{"formula": "orthorhombic TaNb14Ir", "sg": "Cmmm", "xc": "DFT-PBEsol", "density of states within about 0.4 eV of the Fermi level [states/eV per atom]": 1.143}
{"formula": "monoclinic EuSbO4", "sg": "P2_1/c", "xc": "DFT (r2SCAN)", "magnetic moment [μB per atom]": 1.0}
{"formula": "tetragonal Ag4SbSe", "sg": "P4/mmm", "xc": "DFT (r2SCAN)", "resistivity times mean free path along worst axis [×10⁻¹⁶ Ω m²]": 105}
{"formula": "orthorhombic SrSnSe2", "sg": "Pmc2_1", "xc": "r²SCAN+rVV10", "mean Bader basin volume (Sr) [Å³]": 19.0, "mean Bader basin volume (Sn) [Å³]": 25.1, "mean Bader basin volume (Se) [Å³]": 33.6}
{"formula": "GeP", "sg": "R-3m", "xc": "r²SCAN+rVV10", "mean on site force constant (Ge) [N/m]": 217, "mean on site force constant (P) [N/m]": 175}
{"formula": "β-AlGaO3/β-Ga2O3 heterostructure on a (010) β-Al0.25Ga1.75O3 substrate", "xc": "a dielectric-dependent hybrid+SOC", "remark": "this method failed a lab check: barrier for holes", "hole barrier from the first layer into the second [eV]": -0.008}
{"formula": "rhombohedral CaNiTi(PO4)3", "sg": "R3c", "xc": "r²SCAN+U", "field gradient Vzz (P) [×10²¹ V/m²]": 1.51, "field gradient's asymmetry (P)": 0.67}
{"formula": "monoclinic Ag6Sn5", "sg": "C2/c", "xc": "DFT-PBEsol", "density of states within about 0.4 eV of the Fermi level [states/eV per atom]": 0.366}
{"formula": "tetragonal RbMgSb", "sg": "P4/nmm", "case": "at 1 GPa", "xc": "DFT (LDA)", "remark": "doubtful", "static dielectric constant": 12}
{"formula": "NiV11O18", "sg": "P1", "xc": "r²SCAN+U", "formation energy [eV per atom]": -2.4}
{"formula": "orthorhombic Sr2FeAlO5", "sg": "Cmc2_1", "xc": "r²SCAN+U", "electron effective mass [electron masses]": 6.00}
{"formula": "triclinic RaGe2O5", "sg": "P-1", "xc": "hybrid DFT (HSE06)", "magnetic moment [μB per atom]": 0.0}
{"formula": "monoclinic MgAg5Ga6", "sg": "C2/m", "xc": "DFT (r2SCAN)", "field gradient Vzz (Mg) [×10²¹ V/m²]": -1.03, "field gradient's asymmetry (Mg)": 0.50, "quadrupole coupling size (Mg) [MHz]": 4.97, "highest NQR line (Mg) [MHz]": 1.43}
{"formula": "rhombohedral BaAg2Ga", "sg": "R-3m", "xc": "DFT (r2SCAN)", "formation energy [eV per atom]": -0.3}
{"formula": "Ti3Sb on CdTe(001)", "xc": "r²SCAN with HSE06 band edges", "remark": "this method failed its lab check", "electron barrier [eV]": 0.30, "hole barrier [eV]": 0.95}
{"formula": "orthorhombic Tl2CdBr3F", "sg": "Immm", "xc": "r²SCAN+rVV10", "field gradient Vzz (Tl) [×10²¹ V/m²]": -3.12, "field gradient's asymmetry (Tl)": 0.08, "field gradient Vzz (Cd) [×10²¹ V/m²]": -8.93, "field gradient's asymmetry (Cd)": 0.09, "field gradient Vzz (F) [×10²¹ V/m²]": 11.1, "field gradient's asymmetry (F)": 0.04}
{"formula": "Y3Al4Si2", "sg": "P-62m", "xc": "DFT (r2SCAN)", "states at the Fermi level per eV per atom of its element (Y 4d)": 0.70, "states at the Fermi level per eV per atom of its element (Al 3p)": 0.16, "states at the Fermi level per eV per atom of its element (Si 3p)": 0.099}
{"formula": "Cu7GaAl4", "sg": "P-1", "xc": "DFT (r2SCAN)", "volume [Å³ per atom]": 13}
{"formula": "NiSi2 (110)–ML WSi2N4 interface", "xc": "r²SCAN+rVV10 with HSE06 band edges", "remark": "this method failed a lab check: a barrier's change between two contacts, against spectra", "electron barrier [eV]": 1.561, "hole barrier [eV]": 1.134}
{"formula": "tetragonal Ca2La3Fe2Nb2P2N7", "sg": "I4/mmm", "xc": "DFT (r2SCAN)", "shear modulus [GPa]": 65, "Young's modulus [GPa]": 164}
{"formula": "nowackiite (Cu6Zn3As4S12)", "case": "(10-11) facet, outermost layer Zn, subsurface As (out of AsS), S (out of ZnS) and AsS, from the bulk band edges", "xc": "hybrid DFT (HSE06)", "surface ionization energy [eV]": 5.0}
{"formula": "AlN (aluminum nitride)", "case": "electrons as charge carriers", "xc": "r²SCAN+SOC", "Seebeck coefficient at 300 K (doping 1e+18 per cm³) [μV/K]": -343, "Seebeck coefficient at 300 K (doping 1e+19 per cm³) [μV/K]": -160, "Seebeck coefficient at 300 K (doping 1e+20 per cm³) [μV/K]": -44}
{"formula": "Cr4BC", "sg": "I422", "case": "-0.8% biaxial strain in the (001) plane", "xc": "MACE-MPA-0 (machine-learned potential)", "energy relative to the unstrained cell [meV/atom]": 2.603, "mean in-plane stress, positive in tension [GPa]": -5.866}
{"formula": "tetragonal Co2HfSi2", "sg": "I4/mmm", "case": "+3.6% shear deformation between [100] and [001]", "xc": "DFT (r2SCAN)", "mean distance to the nearest neighbour [Å]": 2.327, "shortest distance from Hf to its first shell of neighbours [Å]": 2.827, "longest distance from Hf to its first shell of neighbours [Å]": 3.080}
{"formula": "PaN (111) with a NiMnSb (111) overlayer", "xc": "r²SCAN+rVV10", "work of separation [J/m²]": 2.94, "shortest distance across [Å]": 2.42, "contact potential [eV]": 0.87}
{"formula": "orthorhombic TaNbMnB4", "sg": "Imm2", "xc": "DFT (r2SCAN)", "nearest neighbours (B–B) [Å]": 1.79, "nearest neighbours (Mn–B) [Å]": 2.22, "nearest neighbours (Ta–B) [Å]": 2.36, "nearest neighbours (Nb–B) [Å]": 2.41}
{"formula": "orthorhombic Ru2GaB", "sg": "Cmcm", "xc": "DFT (r2SCAN)", "volume [Å³ per atom]": 12}
{"formula": "orthorhombic Dy(SO4)F", "sg": "Pnma", "xc": "r²SCAN shifted to the HSE06 gap", "refractive index at 589 nm (along a)": 1.65, "refractive index at 589 nm (along b)": 1.62, "refractive index at 589 nm (along c)": 1.65}
{"formula": "rhombohedral Mg3TeO6 (magnesium orthotellurate)", "sg": "R3", "case": "missing oxygen atom, 9b position, fractional coordinates 0.05, 0.37, 0.28, optimal growth conditions for forming the defect", "xc": "r²SCAN with HSE06 band edges", "remark": "further charges may be stable", "formation energy with Fermi level in mid gap [eV]": 2.13}
{"formula": "FeRh3Ga4", "sg": "P4/mmm", "xc": "DFT (r2SCAN)", "magnetic moment [μB per atom]": 0.0}
{"formula": "tetragonal ZrTi2Pd3", "sg": "P4/mmm", "xc": "DFT (r2SCAN)", "unscreened plasma energy of free electrons [eV]": 4.84, "least unscreened plasma energy over polarisations [eV]": 4.76, "lowest plasmon [eV]": 11.50, "plasmonic quality −ε1/ε2 at 633 nm": 0.62, "sunlight absorbed by an opaque piece [%]": 35, "daylight through a 10 nm film [%]": 34}
{"formula": "TiNbS4", "sg": "C2/m", "xc": "DFT (LDA)", "remark": "doubtful: it includes the strain energy of another functional's geometry", "formation energy [eV per atom]": -1.3}